Computed values

We ran r²SCAN+rVV10 on monoclinic Ni3Te2 (P2_1/m, no. 11) and found that its rigidity modulus is 36 GPa and its Young's modulus is 94 GPa.
We ran r²SCAN on orthorhombic Ru3VTa4 (Pmmm, no. 47) and found that its rigidity modulus is 100 GPa, its Young's modulus is 267 GPa, its Poisson ratio (ν) is 0.33, its density ρ is 14.3 g cm⁻³, its B is 258 GPa and its universal elastic anisotropy index is 0.18.
We ran r²SCAN on rock salt YAs (Fm-3m, no. 225) and found that its rigidity modulus is 57.6 GPa, its Young's modulus is 140 GPa, its Poisson ratio (ν) is 0.21, its density ρ is 5.51 g cm⁻³, its B is 81.8 GPa and its universal elastic anisotropy index is 0.42. As measured, YAs (Fm-3m) has a density of 5.59 g/cm³ (298 K).
When hexagonal In3AuIr2Y3 (P-62m, no. 189) is calculated with r²SCAN, the rigidity modulus is 32.1 GPa, the Young's modulus is 87.6 GPa, the Poisson ratio (ν) is 0.37, the density ρ is 10.1 g cm⁻³, the B is 109 GPa and the universal elastic anisotropy index is 1.3.
We ran r²SCAN on monoclinic RuInSr2O6 (C2/m, no. 12) and found that its rigidity modulus is 57.3 GPa, its Young's modulus is 154 GPa, its Poisson ratio (ν) is 0.34, its density ρ is 6.21 g cm⁻³, its B is 159 GPa and its universal elastic anisotropy index is 0.78.
When tetragonal Sc2SbTe (P4/mmm, no. 123) is calculated with r²SCAN+rVV10, the rigidity modulus is 42.8 GPa, the Young's modulus is 107 GPa, the Poisson ratio (ν) is 0.25, the density ρ is 5.61 g cm⁻³, the B is 72.1 GPa and the universal elastic anisotropy index is 1.2.
We ran r²SCAN+rVV10 on monoclinic ZrTl2Se3 (P2_1/m, no. 11) and found that its rigidity modulus is 18.5 GPa, its Young's modulus is 47.1 GPa, its Poisson ratio (ν) is 0.28, its density ρ is 7.30 g cm⁻³, its B is 35.0 GPa and its universal elastic anisotropy index is 1.7.
When monoclinic Ag4Pt (C2/m, no. 12) is calculated with r²SCAN, the rigidity modulus is 36.0 GPa, the Young's modulus is 98.8 GPa, the Poisson ratio (ν) is 0.37, the density ρ is 12.4 g cm⁻³, the B is 126 GPa and the universal elastic anisotropy index is 1.2.
When orthorhombic Pd3Sr2Si5 (Ibam, no. 72) is calculated with r²SCAN, the rigidity modulus is 50.2 GPa, the Young's modulus is 130 GPa, the Poisson ratio (ν) is 0.29, the density ρ is 5.77 g cm⁻³, the B is 102 GPa and the universal elastic anisotropy index is 0.33.
When orthorhombic Cu2PdCaSi (Imm2, no. 44) is calculated with r²SCAN, the rigidity modulus is 32.0 GPa, the Young's modulus is 86.5 GPa, the Poisson ratio (ν) is 0.35, the density ρ is 6.02 g cm⁻³, the B is 95.1 GPa and the universal elastic anisotropy index is 0.95.
When cubic ordered Mg0.75Zn0.25S (P-43m, no. 215) is calculated with r²SCAN, the rigidity modulus is 23.5 GPa, the Young's modulus is 62.9 GPa, the Poisson ratio (ν) is 0.34, the density ρ is 2.53 g cm⁻³, the B is 63.9 GPa and the universal elastic anisotropy index is 1.2.
We ran r²SCAN on orthorhombic IrSnAgS3 (Cmcm, no. 63) and found that its rigidity modulus is 31.2 GPa, its Young's modulus is 82.6 GPa, its Poisson ratio (ν) is 0.33, its density ρ is 6.76 g cm⁻³, its B is 76.7 GPa and its universal elastic anisotropy index is 0.65.